First-principles data

## tantalum boride (Ta2B) (I4/mcm), start: r²SCAN
G0W0 from r2SCAN results
Fermi-level renormalisation factor Z from single-shot GW on r²SCAN: 0.74
Fermi-level band narrowing in r2SCAN-based single-shot GW: 1 %
G0W0 occupied bandwidth (r2SCAN starting point): 11.17 eV

## SrHfNbVO8 (Cm)
HSE06 results
mean atomic volume: 16.2 Å^3/atom

## LaMgGa2Al (I-4m2)
r2SCAN results
mean atomic volume: 21.4 Å^3/atom

## NbAu2(11-20) [P6/mmm] contact to Cu3TaSe4(100) [P-43m]
r2SCAN+rVV10 with HSE06 band edges results
remark: this method failed a lab check: a barrier's change between two metals on one substrate
n-type Schottky barrier height: 0.85 eV
p-type Schottky barrier height: 1.55 eV

## yttrium zinc sulfide (Y4ZnS3) (I4/mmm)
r2SCAN results
a-axis plasma energy: 2.4 eV
c-axis plasma frequency: 2.7 eV

## Im-3m W(110) on Pm-3m CoAl(110)
r2SCAN+rVV10 results
work of separation (WoS): 5.26 J/m²
minimum interfacial distance: 2.53 Å
contact potential: -0.20 eV

## protactinium titanium chloride (PaTiCl6) (C2/m)
r2SCAN+U+rVV10 results
conduction-band effective mass along the [10−1] axis: 1.6 mₑ
electron effective mass along b: 41 mₑ
conduction-band effective mass along the [101] axis: 44 mₑ

## a-Fe57Ni14Si7B22
r2SCAN results
remark: a learned potential made the glass; this method failed its lab check
vibrational thermal conductivity at 300 K: 0.87 W/m-K

## HgCd3S4 (P-43m)
r2SCAN results
S rms displacement ⟨u²⟩^(1/2) per Cartesian component at 0 K: 5.3 pm
S rms displacement ⟨u²⟩^(1/2) per Cartesian component at 300 K: 12.1 pm
Cd rms displacement ⟨u²⟩^(1/2) per Cartesian component at 0 K: 4.7 pm
Cd rms displacement ⟨u²⟩^(1/2) per Cartesian component at 300 K: 13.6 pm
Hg rms displacement ⟨u²⟩^(1/2) per Cartesian component at 0 K: 4.7 pm
Hg rms displacement ⟨u²⟩^(1/2) per Cartesian component at 300 K: 16.6 pm

## gallium vanadium oxide (Ga3VO6) (C2/m)
r2SCAN+U results
mean atomic volume: 10.3 Å^3/atom

## lanthanum chromium cobalt phosphide (La2CrCo3P4) (P-4m2)
rMGGAC results
remark: doubtful
DOS near EF (about ±0.2 eV): 0.433 states/eV per atom
degree of spin polarisation around EF: 14.32 %
largest single-site spin moment (m_max): 3.544 Bohr magnetons

## CsCoC4O4 (I-4)
PBEsol results
mean atomic volume: 18.8 Å^3/atom

## Si4GeSn3 (Cmm2), +4.5% biaxial strain parallel to (001)
GFN1-xTB (tight binding) results
remark: without LO-TO splitting
ω_max(Γ): 423 cm-1

## SnS(100) [Pnma] on Ga2AsP(100) [P-4m2] [zincblende (110)]
r2SCAN+rVV10 results
work of separation (WoS): 0.414 J/m²
minimum interfacial distance: 2.31 Å
interface dipole potential step ΔV: -0.767 eV

## Tl2HgIn2Cl6 (P-1)
r2SCAN+rVV10 results
convex hull distance ΔE_hull: 42 meV atom⁻¹
cohesive energy per atom: 2.84 eV atom⁻¹
D_calc: 5.80 g/cc
formation energy with SOC: -1.104 eV atom⁻¹

## V-Cu-Zn compound VCuZn (I4mm)
r2SCAN results
bulk modulus B: 128 GPa